* cubic C₄HgN₄Rb₂: r²SCAN+rVV10 energy spacing of the two uppermost valence bands 0.00 eV
* triclinic C₂₆H₄₈Cl₂P₂Pd (space group P1): r²SCAN+rVV10 energy spacing of the two uppermost valence bands 0.11 eV
* triclinic C₇H₁₀OS₄Si (space group P1̄): r²SCAN+rVV10 energy spacing of the two uppermost valence bands 0.01 eV
* orthorhombic CsN₂O₈V (space group P2₁2₁2₁): r²SCAN energy spacing of the two uppermost valence bands 0.00 eV
* triclinic C₁₆H₂₈N₂O₁₀PtS₄ (space group P1̄): r²SCAN+rVV10 energy spacing of the two uppermost valence bands 0.17 eV
* Ga4Se3S (space group P63mc): r²SCAN+rVV10 energy spacing of the two uppermost valence bands 0.31 eV
* monoclinic F₆H₄O₄PSb (space group C2/c): r²SCAN+rVV10 energy spacing of the two uppermost valence bands 0.00 eV
* monoclinic Rb₃SbTe₆Y₂ (space group C2/m): r²SCAN+rVV10 energy spacing of the two uppermost valence bands 0.16 eV
* orthorhombic AgBiKRb (space group Amm2): r²SCAN+rVV10 energy spacing of the two uppermost valence bands 0.07 eV
* Li2Ca4Si4O13 (space group P-1): r²SCAN energy spacing of the two uppermost valence bands 0.00 eV
* monoclinic KRaS₄Ta (space group P2₁/m): r²SCAN+rVV10 energy spacing of the two uppermost valence bands 0.00 eV
* tetragonal CaCl₂CsH (space group P4/mmm): r²SCAN+rVV10 energy spacing of the two uppermost valence bands 2.56 eV
* rhombohedral rubidium hexafluoridobromate(V) (space group R3̄): r²SCAN energy spacing of the two uppermost valence bands 1.50 eV
* monoclinic F₅LaRa (space group C2/c): r²SCAN energy spacing of the two uppermost valence bands 0.00 eV
* orthorhombic Cl₃Rb₂Tl (space group Immm): r²SCAN+rVV10 energy spacing of the two uppermost valence bands 1.12 eV
* monoclinic Ba₂Br₈CsY (space group P2/m): r²SCAN+rVV10 energy spacing of the two uppermost valence bands 0.16 eV
* orthorhombic AgBiRb₂ (space group Cmcm): r²SCAN+rVV10 energy spacing of the two uppermost valence bands 0.00 eV
* LaAuTeS (space group Pbcm): r²SCAN+rVV10 energy spacing of the two uppermost valence bands 0.14 eV
* Na3CaMg3AlF14 (space group R-3m): r²SCAN energy spacing of the two uppermost valence bands 0.00 eV
* monoclinic Cl₆Li₅Na (space group C2/m): r²SCAN energy spacing of the two uppermost valence bands 0.00 eV
* C18H18N2S2 (space group Cc): r²SCAN+rVV10 energy spacing of the two uppermost valence bands 0.00 eV
* trigonal GaHNaSb (space group P3m1): r²SCAN energy spacing of the two uppermost valence bands 0.00 eV
* orthorhombic AuSe₂SrTeY (space group Cmcm): r²SCAN+rVV10 energy spacing of the two uppermost valence bands 0.10 eV
* LiZrCoSn (space group F-43m): r²SCAN energy spacing of the two uppermost valence bands 0.00 eV